compound  method  remark  average Born effective charge of Sb [e]  average Born effective charge of Si [e]  average Born effective charge of Te [e]
a-Si15Sb9Te76  r2SCAN+rVV10  a learned potential made the glass  2.81  2.03  -0.72